DFT results

Ti3Se2Te4 (P-3m1) by rVV10 → bulk modulus 36 GPa